Calculated properties

## Sc<sub>6</sub>PtTe<sub>2</sub> (P-62m)
DFT (PBEsol) results
volume of the conventional unit cell: 193.1 Å³
number of atoms in the cell: 9
volume per atom: 21.46 Å³

## Au2PbP2 (Cmcm)
r2SCAN meta-GGA results
volume of the unit cell: 423.0 Å³
number of formula units Z: 4
volume per atom: 21.15 Å³